Simulation summary

We ran r²SCAN+U on Ca2MgMoO6 [P21/c] and found that its conventional cell volume is 230.0 Å³, its number of formula units Z is 2 and its volume per atom is 11.50 Å³.
We ran r²SCAN+rVV10 on triclinic B5Se9Cl3 [P1, no. 1] and found that its volume of the unit cell is 424.3 Å³ and its number of atoms in the cell is 17.